At the r2SCAN with spin–orbit coupling level, WFe14Si [Cmmm] shows a Si orbital moment for magnetization along the b axis of 0.004 μ_B.
According to r2SCAN with spin–orbit coupling, Nb$_3$Fe$_5$Co$_3$Al [P3m1] has an orbital contribution to the Co magnetic moment with spins oriented along the c axis of 0.069 μ_B and a Co orbital magnetic moment (spin quantization axis along a) of 0.082 μ_B.
According to r2SCAN with spin–orbit coupling, NbVS$_4$ [Pm] has a V orbital moment for magnetization along [1 0 −0.02] of -0.007 μ_B and a V orbital moment for magnetization along the b axis of -0.005 μ_B.
According to r2SCAN with spin–orbit coupling, CrF$_3$ [C2/m] has a Cr orbital magnetic moment (spin quantization axis along a) of -0.025 μ_B.
According to r2SCAN with spin–orbit coupling, HfMnRuRh [F$\bar{4}$3m] has a Hf orbital magnetic moment (spin quantization axis along [1 $\bar{1}$ 1]) of -0.002 μ_B.
According to r2SCAN with spin–orbit coupling, NiIrAu [P4/nmm] has an orbital contribution to the Ni magnetic moment with spins oriented along the c axis of 0.034 μ_B.
At the r2SCAN with spin–orbit coupling level, NiPd4Ag [P4/mmm] shows an orbital contribution to the Ni magnetic moment with spins oriented along the c axis of 0.064 μ_B and a Ni orbital magnetic moment (spin quantization axis along a) of 0.066 μ_B.
According to r2SCAN with spin–orbit coupling, Ga$_2$CrVO$_6$ [R3] has an orbital contribution to the Cr magnetic moment with spins oriented along the c axis of -0.024 μ_B, an orbital contribution to the V magnetic moment with spins oriented along the c axis of -0.023 μ_B, a Cr orbital magnetic moment (spin quantization axis along a) of -0.025 μ_B and a V orbital magnetic moment (spin quantization axis along a) of -0.035 μ_B.
According to r2SCAN with spin–orbit coupling, Ta2Co2Rh [P4/mbm] has a Co orbital magnetic moment (spin quantization axis along a) of 0.032 μ_B.
At the r2SCAN with spin–orbit coupling level, Hf4CoGa [I422] shows an orbital contribution to the Co magnetic moment with spins oriented along the c axis of 0.074 μ_B and a Co orbital magnetic moment (spin quantization axis along a) of 0.079 μ_B.
According to r2SCAN with spin–orbit coupling, NiPd4Cu4 [I4/mmm] has an orbital contribution to the Ni magnetic moment with spins oriented along the c axis of 0.066 μ_B and a Ni orbital magnetic moment (spin quantization axis along a) of 0.073 μ_B.
At the r2SCAN with spin–orbit coupling level, Nb$_3$Fe [Pm$\bar{3}$n] shows a Fe orbital magnetic moment (spin quantization axis along a) of 0.050 μ_B.
At the r2SCAN with spin–orbit coupling level, Ti2Mn3Ru [P63/mmc] shows a Ti orbital magnetic moment (spin quantization axis along a) of -0.006 μ_B and an orbital contribution to the Ti magnetic moment with spins oriented along the c axis of -0.006 μ_B.
At the r2SCAN with spin–orbit coupling level, MoCrRh$_6$ [P4/mmm] shows an orbital contribution to the Mo magnetic moment with spins oriented along the c axis of -0.005 μ_B.
At the r2SCAN with spin–orbit coupling level, VFe$_3$Si$_2$ [P$\bar{3}$m1] shows a V orbital magnetic moment (spin quantization axis along a) of -0.001 μ_B.
According to r2SCAN with spin–orbit coupling, MnVSb2O8 [Cmmm] has an orbital contribution to the V magnetic moment with spins oriented along the c axis of -0.031 μ_B.
According to r2SCAN with spin–orbit coupling, CaCr$_2$F$_{12}$ [P$\bar{1}$] has a Cr orbital moment for magnetization along [1 −0.17 −0.09] of -0.007 μ_B and a Cr orbital magnetic moment (spin quantization axis along [2 $\bar{3}$ 3]) of -0.033 μ_B.
According to r2SCAN with spin–orbit coupling, ScCo4Ag [F-43m] has a Sc orbital magnetic moment (spin quantization axis along a) of -0.013 μ_B and a Co orbital magnetic moment (spin quantization axis along a) of 0.083 μ_B.
According to r2SCAN with spin–orbit coupling, Mn$_2$Co$_2$NiRhGa$_2$ [P$\bar{4}$m2] has an orbital contribution to the Ni magnetic moment with spins oriented along the c axis of 0.019 μ_B, an orbital contribution to the Rh magnetic moment with spins oriented along the c axis of -0.015 μ_B, a Ni orbital magnetic moment (spin quantization axis along a) of 0.019 μ_B and a Rh orbital magnetic moment (spin quantization axis along a) of -0.015 μ_B.
At the r2SCAN with spin–orbit coupling level, CeFeI$_6$ [P$\bar{3}$1m] shows a Ce orbital moment for magnetization along [0.03 0 1] of -0.086 μ_B, a Fe orbital moment for magnetization along [0.03 0 1] of 0.070 μ_B, an I orbital moment for magnetization along [0.03 0 1] of 0.007 μ_B, a Ce orbital moment for magnetization along [1 0 −0.03] of -0.140 μ_B, a Fe orbital moment for magnetization along [1 0 −0.03] of 0.088 μ_B and an I orbital moment for magnetization along [1 0 −0.03] of 0.009 μ_B.
According to r2SCAN with spin–orbit coupling, TiRhIr$_2$Al$_4$ [R$\bar{3}$m] has an Ir orbital magnetic moment (spin quantization axis along a) of 0.001 μ_B.
At the r2SCAN with spin–orbit coupling level, CrPt$_2$Sn$_4$ [R$\bar{3}$m] shows an orbital contribution to the Cr magnetic moment with spins oriented along the c axis of -0.018 μ_B.
At the r2SCAN with spin–orbit coupling level, Sc$_5$NbCo$_6$ [Immm] shows an orbital contribution to the Nb magnetic moment with spins oriented along the c axis of -0.004 μ_B and a Nb orbital moment for magnetization along the b axis of -0.006 μ_B.
According to r2SCAN with spin–orbit coupling, RhCu [R-3m] has an orbital contribution to the Cu magnetic moment with spins oriented along the c axis of 0.003 μ_B and a Cu orbital magnetic moment (spin quantization axis along a) of 0.001 μ_B.